r²SCAN with spin–orbit coupling predicts that hole transport in LaO₆SbSr₂ in P2₁/c has a Seebeck coefficient α for a doping density of 1e+18/cm³ at 300 K of 722 μV/K, a Seebeck coefficient α for a doping density of 1e+19/cm³ at 300 K of 524 μV/K, a Seebeck coefficient α for a doping density of 1e+20/cm³ at 300 K of 328 μV/K and a Seebeck coefficient α for a doping density of 1e+21/cm³ at 300 K of 143 μV/K.
PBEsol predicts that CoPd₃ in P6₃/mmc (+1.5% biaxial strain in the (0001) plane) has an average DOS within approximately ±0.2 eV of the Fermi level of 1.423 states/eV per atom, a spin polarisation near the Fermi level of -76.75 %, a maximum spin magnetic moment on a single atom of 2.086 μB, a magnetocrystalline anisotropy energy (positive for an easy axis) of 0.152 meV per atom, a K_u of 1.744 MJ/m³ and an orbital magnetic moment μ_L of the most magnetic species of 0.129 μB. As measured, Co0.25Pd0.75 (alloy, Fm-3m) has a magnetic anisotropy constant of 0.07 MJ/m³ (perpendicular film anisotropy Ku = MsHk/2, 50 nm sputtered film on MgO seed, nominal composition, approximate). As measured, unstrained CoPd3 (phase not stated) has an ordered moment of 2 μB (for Co, neutron diffraction).
DD-RSH-CAM predicts that the point defect V_O in ordered W₀.₅Mo₀.₅O₃ in Amm2 (site 4e at 0.5 0.24 0.34) (remark: further charges may be stable) has a (2+/1+) defect level above the top of the valence band of 2.81 eV and a (2+/1+) defect level below the bottom of the conduction band of 0.83 eV.
r²SCAN+rVV10 predicts that a film of P4₂/mnm RuO₂(100) on F4̄3m BeTe(110) (remark: this method failed a lab check: work of separation) has a work per unit area to separate the interface into two free surfaces of 1.62 J m⁻².
r2SCAN gives C₄Ti₃V in Cmmm an elastic constant C11 of 549 GPa, an elastic constant C12 of 134 GPa, an elastic constant C13 of 148 GPa, an elastic constant C22 of 573 GPa, an elastic constant C23 of 134 GPa and an elastic constant C33 of 549 GPa.
r²SCAN+rVV10 gives a film of I4/mcm Ta₅Si₃(110) on P6₃/mmc La(0001) a work per unit area to separate the interface into two free surfaces of 3.20 J m⁻², a shortest nearest-neighbour distance across the interface of 2.90 Å and a junction contact potential of 0.745 eV.
HSE06 gives a (101̄1)-oriented Ba₂H₃NO₆ surface in P6̄2m (terminated by half a plane of OH over Ba, from the bulk band edges) a surface ionization energy of 5.97 eV.
r²SCAN+rVV10 gives ScBi in P63/mmc a mean net atomic charge of Sc from Bader analysis of 1.54 e and a mean net atomic charge of Bi from Bader analysis of -1.54 e.
r2SCAN predicts that AgAlMg₄ in I422 has an EFG V_zz (Mg) of 0.99 ×10²¹ V/m², an EFG asymmetry (Mg) of 0.58, an absolute value of the nuclear quadrupole coupling constant of magnesium of 4.75 MHz, a highest Mg NQR frequency of 1.35 MHz, an EFG V_zz (Ag) of -3.40 ×10²¹ V/m² and an EFG asymmetry (Ag) of 0.00.
r²SCAN+U predicts that RbZrVF7 in Cmcm has an absolute value of the nuclear quadrupole coupling constant of zirconium of 18.4 MHz, a highest Zr NQR frequency of 5.10 MHz, an EFG V_zz (V) of 2.41 ×10²¹ V/m², an EFG asymmetry (V) of 0.83, an absolute value of the nuclear quadrupole coupling constant of vanadium of 3.03 MHz and a highest V NQR frequency of 0.600 MHz.
r²SCAN+rVV10 predicts that SbSeS glass (atomic ratio Sb:Se:S = 19:38:43) (remark: a learned potential made the glass) has an isochoric specific heat capacity from harmonic phonons at 100 K of 0.243 J/(g K), an isochoric specific heat capacity from harmonic phonons at 150 K of 0.293 J/(g K), an isochoric specific heat capacity from harmonic phonons at 200 K of 0.320 J/(g K), an isochoric specific heat capacity from harmonic phonons at 250 K of 0.336 J/(g K), an isochoric specific heat capacity from harmonic phonons at 300 K of 0.346 J/(g K) and an isochoric specific heat capacity from harmonic phonons at 400 K of 0.357 J/(g K).
r²SCAN+U+rVV10 gives Rb2MnSnI6 in R-3 a density-of-states mass of conduction electrons of 0.72 m_0, an effective density of states in the conduction band at 300 K of 1.5e+19 cm^-3, an energy separation to the next conduction band of the same spin of 0.50 eV, a hole effective mass m_p* of 1.9 m_0, a density of states effective mass of holes of 2.7 m_0 and an effective density of states in the valence band at 300 K of 1.1e+20 cm^-3.
r²SCAN+rVV10 gives a film of Immm V₃B₄(001) on R3̄m Ba₃As₂O₈(0001) a shortest nearest-neighbour distance across the interface of 2.22 Å and an interface dipole potential step ΔV of 4.35 eV.
r2SCAN gives Cu₂LaSn₂ in I4/mmm an average interband dielectric loss factor ε″ over the 800–2500 nm band of 22.
r2SCAN predicts that RuSiY in Pnma has an rms displacement of Y along the a axis at 298 K of 0.076 Å, a r.m.s. amplitude of vibration of yttrium parallel to the b axis at 298 K of 0.074 Å, a u_rms of Y along c at 298 K of 0.074 Å, an rms displacement of Ru along the a axis at 298 K of 0.067 Å, a r.m.s. amplitude of vibration of ruthenium parallel to the b axis at 298 K of 0.067 Å and a u_rms of Ru along c at 298 K of 0.074 Å.
HSE06 predicts that the (001) surface of SrIn2Se4 in Fddd (ending in half a plane of Se over In, In, 4 Se, In, In, 2 Se, 2 Sr, 2 Se, In, In, 4 Se, In, In, 2 Se and 2 Sr, from the bulk band edges) has an E_vac − E_CBM of 4.20 eV.
HSE06 gives ScTaO4 in C2/m a calculated direct gap E_g,dir of 5.875 eV, a directionally averaged hole effective mass (harmonic mean) of 6.551 m_0, a G_H of 59.89 GPa, a polycrystalline Young's modulus (Hill) of 161.7 GPa, a Poisson's ratio ν_H in the Hill approximation of 0.350 and a longitudinal acoustic velocity (polycrystalline average) of 6.632 km/s.
r2SCAN predicts that Mg₅Pd₃ in P6̄2m has a shear modulus of 30.5 GPa, an elastic modulus of 81.6 GPa, a negative ratio of transverse to axial strain of 0.34, a density ρ of 5.33 g/cm3, a hydrostatic bulk modulus of 82.9 GPa and an elastic anisotropy index Aᵁ of 1.2.
r2SCAN gives Pt₆RhSn in P4/mmm a magnetic moment per atom of 0.00 μB/atom.
r2SCAN predicts that Al₃Be₈Tc in P3m1 has a volume per atom of 10.0 Å³/atom.
BEEF-vdW gives As₂ScTi in C2/m (remark: doubtful: it includes the strain energy of another functional's geometry) an alloy formation enthalpy from the P63/mmc parent compounds ScAs and TiAs of 38.52 meV per atom.
PBEsol predicts that KO₄TaTl₂ in Cm has a calculated direct gap E_g,dir of 3.124 eV.
r2SCAN gives As₂Cu₂LaO₄Te₂ in C2/m a d_NN(As–O) of 1.73 Å, a d_NN(La–O) of 2.46 Å and a d_NN(Cu–Te) of 2.58 Å.
r²SCAN+rVV10 gives Dy₂K₃PrS₆ in C2/m (remark: 4f levels left out) an energy above the hull (EAH) of 5 meV per atom and a density ρ of 4.09 g/cm3.
r²SCAN+rVV10 predicts that Pt2GaTe3 in P-3m1 has a d_NN(Pt–Ga) of 2.64 Å and a d_NN(Pt–Te) of 2.64 Å.
r²SCAN+U+rVV10 predicts that Br₇Fe₂H₂ in P1 has a magnetic moment per atom of 0.00 μB/atom.
r²SCAN+U+rVV10 predicts that BaBr₈Co₂K in P1̄ has a d_NN(Co–Br) of 2.40 Å, a d_NN(K–Br) of 3.16 Å and a d_NN(Ba–Br) of 3.26 Å.
r²SCAN+U+rVV10 gives KAg2MnCl6 in P1 a 3p-projected electron count per K site in the occupied bands of 6.0, a band center ε_3p − E_F of occupied K states of -12.39 eV, a 4d-projected electron count per Ag site in the occupied bands of 9.7, a band center ε_4d − E_F of occupied Ag states of -2.84 eV, a 3d-projected electron count per Mn site in the occupied bands of 5.2 and a band center ε_3d − E_F of occupied Mn states of -3.31 eV.
r2SCAN gives CeOs2B2 in Fddd a mean Ce Bader volume of 19.2 Å^3, a mean Os Bader volume of 18.8 Å^3 and a mean B Bader volume of 8.9 Å^3.
r2SCAN gives SrAu5Al in I-4m2 a resistivity–mean free path product along the worst axis of 19.9 ×10⁻¹⁶ Ω m².
MACE-MPA-0+D3(BJ) (machine-learned potential) gives ClCsO₆Pd in P312 a G_H of 13.86 GPa, a polycrystalline Young's modulus (Hill) of 37.97 GPa, a C11 of 106.6 GPa, a C12 of 64.47 GPa, a C13 of 18.33 GPa and a C33 of 60.46 GPa.
PBEsol gives ordered Sc₀.₅In₀.₅N in Pmmn (remark: without LO-TO splitting) an ω_max(Γ) of 567 cm-1.